DFT results

[PBE] Sc2Ir5AlB2 in P4/mbm: volume of the conventional unit cell = 269.4 Å³, number of atoms in the cell = 20
[vdW-DF3-opt2] BiSb3SeTe5 in Pm: cell volume (10 atoms) = 321.7 Å³